DFT results

| formula | space group | functional | result |
|---|---|---|---|
| KNa$_2$SbF$_6$ | #146 | DFT (r2SCAN) | ⟨V$_{Bader}$⟩(K) 19.8 Å3; ⟨V$_{Bader}$⟩(Na) 8.3 Å3; ⟨V$_{Bader}$⟩(Sb) 19.5 Å3; ⟨V$_{Bader}$⟩(F) 16.2 Å3 |
| SrCuVTe$_3$ | #11 | r2SCAN+rVV10 | ⟨V$_{Bader}$⟩(Sr) 20.0 Å3; ⟨V$_{Bader}$⟩(Cu) 14.6 Å3; ⟨V$_{Bader}$⟩(V) 12.5 Å3; ⟨V$_{Bader}$⟩(Te) 37.7 Å3 |